Computed values

* O<sub>6</sub>RhSr<sub>2</sub>Ti (space group C2/m, #12): r2SCAN energy above hull (E<sub>hull</sub>) 0.0 meV atom⁻¹, atomisation energy per atom 5.74 eV/atom, N(E<sub>F</sub>) 0.29 per eV per atom, γ<sub>band</sub> 6.9 mJ/(mol K²), D<sub>calc</sub> 5.87 g cm⁻³